DFT-PBEsol predicts that rutile TiO2 (space group P42/mnm) has a mean clamped-ion dielectric constant of 7.957 and a static refractive index n(0) averaged over directions of 2.821. When TiO2 (P42/mnm) is measured, the electronic permittivity is 7 (rutile) and the refractive index is 2.75 (rutile, visible light).